Simulation summary

Sr3GeO (space group Pnma), F-on-O substitution
functional: HSE
transition level above valence band (+1/0): 0.73 eV
transition level below conduction band (+1/0): 0.00 eV

Rb2Ag2SeTe (space group P-6m2)
functional: LDA
volume: 29 Å³/atom

Ac2Zr2O7 (space group Fd-3m), at 300 K
functional: r²SCAN
cubic forces at classical thermal displacements percent of harmonic: 14
four phonon percent of heat carrying phonons scattering: 13
tunnelling percent of conductivity: 19

SrLaNi2N2 (space group P-4m2)
functional: r²SCAN+SOC
computed band gap: 0.0 eV

PdPtBr6 (space group P-31m)
functional: r²SCAN+rVV10
hole mass (in the ab plane): 8.0 m_e
hole mass (along c): 3.4 m_e

MoO2(−101) (tugarinovite type) covered by Ru(0001)
functional: r²SCAN+rVV10
work of separation: 2.24 J/m²
work of adhesion (at most twice the metal's surface energy): 2.24 J/m²
contact angle: 108 degrees
spacing: 1.60 Å

Pm-3m ErMg(110) on Fm-3m KCl(100)
functional: r²SCAN+rVV10
shortest distance across: 2.84 Å
interface dipole: 2.28 eV

(Br3)(AsF6) (space group P-1)
functional: r²SCAN+rVV10
electron mass (at 21° from [11−1]): 3.8 m_e
electron mass (at 18° from [101]): 5.2 m_e
electron mass (at 21° from [1−10]): 32 m_e

LiAgUCl6 (space group P-31c)
functional: r²SCAN+U
nearest neighbours (Li–Cl): 2.59 Å
nearest neighbours (U–Cl): 2.64 Å
nearest neighbours (Ag–Cl): 2.77 Å

Ca2YGaTe5 (space group Cmc21)
functional: r²SCAN+rVV10
energy above hull: 52 meV/atom
cohesive energy: 4.08 eV/atom
density: 5.22 g/cm³
formation energy with spin-orbit coupling: -1.370 eV/atom

germanium disulfide (GeS2) (space group P6222)
functional: r²SCAN+rVV10
magnetic moment: 0.0 μB/atom

EuPd2Si2 (space group I4/mmm)
functional: r²SCAN
volume: 18 Å³/atom